First-principles data

1. Sr<sub>2</sub>Au<sub>4</sub>Ga<sub>3</sub>Sb in P-4m2: DFT (r2SCAN) electric field gradient (EFG) V<sub>zz</sub> at strontium nuclei 1.65 ×10²¹ V/m², strontium electric field gradient (EFG) asymmetry parameter 0.82, magnitude of the Sr quadrupole coupling constant 12.2 MHz, highest nuclear quadrupole resonance frequency of strontium 1.91 MHz, electric field gradient (EFG) V<sub>zz</sub> at antimony nuclei -10.3 ×10²¹ V/m², antimony electric field gradient (EFG) asymmetry parameter 0.00
2. DyFe2B2 in I4/mmm: DFT (r2SCAN) interband part of Im ε(ω) at a photon energy of 0.5 eV 32, interband part of Im ε(ω) at a photon energy of 0.75 eV 34, interband part of Im ε(ω) at a photon energy of 1 eV 28, interband part of Im ε(ω) at a photon energy of 1.25 eV 26, interband part of Im ε(ω) at a photon energy of 1.5 eV 22, interband part of Im ε(ω) at a photon energy of 2 eV 16